r2SCAN+rVV10 with HSE06 band edges gives H in an interstitial position (H_i) in Al4Sb3As in P-43m (in the growth that favours it most) an E_f(q = +1, EF = E_VBM) of 1.35 eV and an E_f(q = -1, EF = E_VBM) of 2.46 eV. r2SCAN with HSE06 band edges predicts that a substitutional Sn impurity at the Bi site (Sn_Bi) in Bi2(SeO3)3 (bismuth(III) selenite) in P2_1/c (site 4e at 0.33 0.13 0.69, in the growth that favours it most) has an E_f(q = 0, EF = E_VBM) of 2.14 eV and an E_f(q = -1, EF = E_VBM) of 4.18 eV.